Simulation summary

AlVNb2O8 (No. 8)
functional: PET-OMat-S (machine-learned potential)
cell volume V: 308.3 Å³
number of formula units Z: 2
volume per atom: 12.85 Å³

Pb2Zn2BiSbF2 (P4mm)
functional: r2SCAN+rVV10+SOC
cell volume V: 175.4 Å³
number of atoms in the cell: 8

PdNi3Ag2Sn2 (No. 6)
functional: GGA-PBE
cell volume V (Z = 1): 124.8 Å³
volume per atom: 15.60 Å³

perovskite BaSnO3
functional: MS2
cell volume V: 70.43 Å³
number of atoms in the cell: 5

ZrHfCN (No. 123)
functional: r²SCAN
cell volume V: 49.13 Å³
number of formula units Z: 1

V5RuGe2 (P-4m2)
functional: r²SCAN
cell volume V: 105.4 Å³
number of formula units Z: 1

HfMo2 (No. 139)
functional: r²SCAN
cell volume V: 103.6 Å³
number of formula units Z: 2

ScSb (No. 194)
functional: LDA
cell volume V (4 atoms): 117.1 Å³

RhPd2Cu5 (No. 139)
functional: PET-MAD-S 1.6 (machine-learned potential)
cell volume V: 203.5 Å³
number of atoms in the cell: 16

CaSe2 (No. 15)
functional: r²SCAN
cell volume V: 311.6 Å³
number of formula units Z: 4
volume per atom: 25.97 Å³

CdSc2S4 (No. 111)
functional: HSE
cell volume V (7 atoms): 187.2 Å³
volume per atom: 26.74 Å³

fcc Au
functional: PW91
cell volume V: 72.90 Å³
number of atoms in the cell: 4

La2IrO6 (No. 19)
functional: r²SCAN
cell volume V: 528.8 Å³
number of formula units Z: 4

SrLa (No. 166)
functional: PET-MAD-S 1.6 (machine-learned potential)
cell volume V (hexagonal axes): 254.8 Å³
number of atoms in the cell: 6

AlB2-type NbB2 (No. 191)
functional: HSE
cell volume V: 27.33 Å³
number of atoms in the cell: 3

NaBaBi (No. 189)
functional: r²SCAN
cell volume V (9 atoms): 334.8 Å³